hybrid DFT (HSE06) predicts that Rb<sub>2</sub>Ba<sub>2</sub>BiSb (P-4m2) has a computed E<sub>gap</sub> of 1.30 eV.

DFT (r2SCAN) gives Ru<sub>2</sub>Si (Pnma) (at T = 300 K) a median mean free path Λ of thermal energy carriers of 32 nm, a median group velocity of heat-carrying phonons of 3.0 km/s and a median phonon scattering time for heat-carrying modes of 8.6 ps.

DFT (r2SCAN) predicts that La2IrSi3 (P6/mmm) has an interband part of Im ε(ω) at a photon energy of 3 eV of 13 and an interband part of Im ε(ω) at a photon energy of 5 eV of 9.6.

DFT (r2SCAN) gives Sc<sub>2</sub>Mg<sub>2</sub>AuHgZn<sub>2</sub> (P-4m2) a λ<sub>dip</sub> (reflectance) of 520 nm and a reflectivity at the dip of 37 %.

r2SCAN shifted to the HSE06 gap predicts that CuPtPS<sub>2</sub> (Cmc2<sub>1</sub>) has a refractive index n<sub>a</sub> at 589 nm of 3.70, a refractive index n along [010] at λ = 589 nm of 4.51 and a refractive index n<sub>c</sub> at 589 nm of 4.27.

r2SCAN with HSE06 band edges predicts that aluminum replacing zinc in Mg<sub>2</sub>HgZnS<sub>4</sub> (I-42m) (remark: further charges may be stable) has a number of unpaired electrons (q = +1) of 0.00 and a number of unpaired electrons (q = 0) of 1.

DFT (r2SCAN) predicts that AgCu<sub>2</sub>SbSe<sub>4</sub> (I-42m) has an interband part of Im ε(ω) at a photon energy of 0.5 eV of 11, an interband part of Im ε(ω) at a photon energy of 0.75 eV of 22, an interband part of Im ε(ω) at a photon energy of 1 eV of 16, an interband part of Im ε(ω) at a photon energy of 1.25 eV of 7.8, an interband part of Im ε(ω) at a photon energy of 1.5 eV of 6.0 and an interband part of Im ε(ω) at a photon energy of 2 eV of 6.0.

DFT (r2SCAN) predicts that Pd<sub>3</sub>S<sub>2</sub> (C2/c) has a V/N of 16.7 Å³ per atom.

DFT (r2SCAN) predicts that Ti<sub>2</sub>CN<sub>4</sub> (P-3m1) has a V/N of 10.5 Å³ per atom.

DFT (PBEsol) predicts that Ba<sub>2</sub>AlNbO<sub>6</sub> (Fm-3m) ([111] axis strained uniaxially by +1%) has a softest optical mode frequency at q = 0 (negative if unstable) of 129.5 cm-1, an average ε<sub>∞</sub> of 4.945, a static refractive index n(0) averaged over directions of 2.224 and a Δn (n<sub>e</sub> − n<sub>o</sub>) of 0.004.

DFT (r2SCAN) gives ZnThN2 (R-3m) an electron DOS mass m<sub>de</sub> of 3.0 m_e, an effective DOS N<sub>c</sub> (T = 300 K) of 1.3e+20 per cm³, an energy difference between the first and second conduction bands of 1.44 eV, a m<sub>h</sub>* of 0.89 m_e, a hole DOS effective mass of 2.1 m_e and an effective density of states for holes at T = 300 K of 7.7e+19 per cm³.

DFT (r2SCAN) gives HfZrSi<sub>4</sub> (Amm2) a V/N of 16.5 Å³ per atom.

r2SCAN+rVV10 gives Tl<sub>2</sub>PbNpS<sub>4</sub> (P2/m) an average electron effective mass of 6.30 m_e.

r2SCAN+rVV10 predicts that TlUTiTe5 (Pmma) has a mean Bader charge on thallium atoms of 0.59 e, a mean Bader charge on uranium atoms of 1.67 e, a mean Bader charge on titanium atoms of 1.41 e and a mean Bader charge on tellurium atoms of -0.73 e.

DFT (r2SCAN) gives Zr<sub>2</sub>TiPd<sub>2</sub>Ni<sub>2</sub>As<sub>4</sub> (Pm) (biaxial ε<sub>∥</sub> = -1.5%, (001) plane) a reflectance at 589 nm of 53.12 %, a refractive index at 589 nm of 3.485, an imaginary refractive index (589 nm) of 3.101, a refractive index at 193 nm of 1.916 and an imaginary refractive index (193 nm) of 2.040.

DFT (r2SCAN) gives LaMg<sub>7</sub> (P-6m2) a lightness (L*) of 90, a CIELAB a* of 0.00, a b* of 2 and a colour coordinate C* (CIELAB) of 2.

r2SCAN + spin-orbit coupling predicts that p-type transport in NaBeSb (P6<sub>3</sub>/mmc) (remark: The undoped crystal's own electrons and holes change the coefficient by 10 μV/K or more up to 10¹⁸ per cm³ at 900 K, and the second set's often at heavier doping and lower temperature too. Those values hang on the gap, and on giving electrons and holes the same relaxation time. r2SCAN usually makes a gap too narrow. HSE06 gives these bands a gap of 1.27 eV) has a max. power factor/τ (T = 300 K) of 5.7 ×10¹⁰ W/(m K² s), a max. power factor/τ (T = 600 K) of 16 ×10¹⁰ W/(m K² s) and a max. power factor/τ (T = 900 K) of 39 ×10¹⁰ W/(m K² s).

r2SCAN+rVV10 predicts that tungsten replacing molybdenum in MoVSe<sub>2</sub>Te<sub>2</sub> (P3m1) (1/4 substitution) has a lattice parameter along the a axis of 3.446 Å, a unit-cell parameter c of 13.51 Å, a mean dopant-site bond length (CN = 6) of 2.631 Å and a volumetric strain based on volume per atom of 0.072 %.

hybrid DFT (HSE06) predicts that GaAl<sub>3</sub>N<sub>3</sub>As (Amm2) (lattice parameters set to GaAl<sub>3</sub>N<sub>3</sub>P values) has a density of states N(E) averaged over approximately E<sub>F</sub> ± 0.2 eV of 0.047 states/eV per atom.

DFT (r2SCAN) gives Zr<sub>4</sub>Rh<sub>3</sub>Ir (I4/mmm) an incompressibility of 171 GPa.

DFT (r2SCAN) predicts that Y6Fe2Pd (Immm) has a highest spin moment in any atom-centred sphere of 2.46 μB.

DFT (r2SCAN) gives NdCrGe<sub>3</sub> (P6<sub>3</sub>/mmc) a total mag. moment w/o 4f contribution of 0.00 μB per formula unit.

DFT (r2SCAN) predicts that trigonal RbK3(SeO3)2 (P-3, no. 147) has an electric field gradient V<sub>zz</sub> at O of 13.6 ×10²¹ V/m², a (V<sub>xx</sub> − V<sub>yy</sub>)/V<sub>zz</sub> at the O site of 0.06, an O quadrupolar coupling constant C<sub>Q</sub> (absolute value) of 8.40 MHz and a position of the highest-frequency peak in the oxygen NQR spectrum of 2.52 MHz.

hybrid DFT (HSE06) gives ZnPt3O6 (Cmmm) a computed minimum direct band gap of 1.27 eV.

DFT (r2SCAN) gives Ba<sub>4</sub>Nb<sub>2</sub>TeO<sub>12</sub> (R3m) (remark: signs depend on the cell's orientation) a linear electrooptic coefficient r51 (ionic term) of -8.17 pm/V, a linear electrooptic coefficient r33 (ionic term) of -5.51 pm/V, a linear electrooptic coefficient r13 (ionic term) of -3.31 pm/V and a linear electrooptic coefficient r22 (ionic term) of -3.62 pm/V.

r2SCAN+rVV10 predicts that monoclinic RbK3Na2Cl6 (No. 12) has a Na quadrupolar coupling constant C<sub>Q</sub> (absolute value) of 0.487 MHz and a position of the highest-frequency peak in the sodium NQR spectrum of 0.252 MHz.

PBEsol+DMFT gives V<sub>3</sub>Mo<sub>3</sub>Sb<sub>2</sub>(10-10) (R32) (d<sub>slab</sub> = 4.1 Å) a long-time d-shell moment in the paramagnet (maximum over sites) of 0.315 μB, a maximum short-time (τ = 0) d-shell moment of 1.920 μB and an effective mass enhancement of 1.236.

DFT (r2SCAN) predicts that CaPtAu<sub>2</sub>Ga<sub>4</sub> (R-3m) has an absorption cross section per unit volume of a small sphere in water from 400 to 700 nm of 13 μm²/μm³ and an absorption cross section per unit volume of a small sphere in water from 700 to 1350 nm of 2.8 μm²/μm³.

DFT (r2SCAN) predicts that La2Cu2Al (P4/mbm) has an interband part of Im ε(ω) at a photon energy of 0.5 eV of 68, an interband part of Im ε(ω) at a photon energy of 0.75 eV of 61, an interband part of Im ε(ω) at a photon energy of 1 eV of 44, an interband part of Im ε(ω) at a photon energy of 1.25 eV of 29, an interband part of Im ε(ω) at a photon energy of 1.5 eV of 22 and an interband part of Im ε(ω) at a photon energy of 2 eV of 16.

hybrid DFT (HSE06) predicts that Na2Pb3NpSe6 (C2/m) has a computed E<sub>gap</sub> of 1.62 eV.

r2SCAN+U predicts that Ba<sub>6</sub>Co<sub>6</sub>O<sub>16</sub>F (Cm) has an E above hull of 13 meV atom⁻¹ and a ρ of 5.99 g/cm³.

DFT (r2SCAN) gives BaAuO<sub>2</sub> (C2/m) (at T = 300 K) a percentage ratio of third-order to harmonic forces under classical thermal sampling of 20, a 4ph percentage of the scattering rate of heat-carrying modes of 10 and a coherences' conductivity κ<sub>C</sub> as a percentage of total lattice thermal conductivity of 5.